Ba2AlNbO6 (Fm-3m), temperature: 600, bands: hse06, doping: 21 by Boltzmann transport with scattering in proportion to the density of states (r²SCAN's bands fitted to HSE06's, with spin-orbit coupling) → Seebeck coefficient at 600 K and an electron concentration of 10²¹ cm⁻³ with a scattering rate proportional to the density of states -153 μV/K, p-type Seebeck coefficient S (p = 10²¹ cm⁻³, T = 600 K, τ⁻¹ ∝ DOS) 197 μV/K